crystal, space group, system, method, remark, result
SiTe, "R3m, #160", temperature: 300, r2SCAN+rVV10, without scattering by electrons, "highest principal lattice thermal conductivity (LTC) at 300 K from an r2SCAN phonon BTE calculation 7.31 W/(m K); directionally averaged lattice thermal conductivity κl at 300 K for a monoisotopic composition (Peierls–Boltzmann equation, r2SCAN) 6.81 W/(m K); lattice contribution to the thermal conductivity along a at 300 K (Boltzmann transport, r2SCAN functional) 7.31 W/(m K); phonon thermal conductivity along b at 300 K from r²SCAN Boltzmann transport calculations 7.31 W/(m K); lattice thermal conductivity along [001] at 300 K obtained by solving the BTE with r2SCAN force constants 5.36 W/(m K)"
SrGeTeO6, "P312, #149", -, r2SCAN, -, highest principal lattice thermal conductivity (LTC) at 300 K from an r2SCAN phonon BTE calculation 12.34 W/(m K); lattice thermal conductivity enhancement on isotopic purification at 300 K (r2SCAN) 1.74 %
CdBe4Te5, I-4m2, -, r2SCAN+rVV10, -, highest principal lattice thermal conductivity (LTC) at 300 K from an r2SCAN phonon BTE calculation 13.61 W/(m K)
CaMg2P2, P-3m1, temperature: 300, r2SCAN, -, "highest principal lattice thermal conductivity (LTC) at 300 K from an r2SCAN phonon BTE calculation 8.76 W/(m K); directionally averaged lattice thermal conductivity κl at 300 K for a monoisotopic composition (Peierls–Boltzmann equation, r2SCAN) 8.65 W/(m K); τ_4ph⁻¹/τ_tot⁻¹ for heat-carrying modes (r2SCAN-BTE, T = 300 K) 5.7 %; phonon mean free path at 50% cumulative lattice thermal conductivity at 300 K (BTE, r2SCAN) 29.7 nm; lattice contribution to the thermal conductivity along a at 300 K (Boltzmann transport, r2SCAN functional) 8.76 W/(m K); phonon thermal conductivity along b at 300 K from r²SCAN Boltzmann transport calculations 8.76 W/(m K)"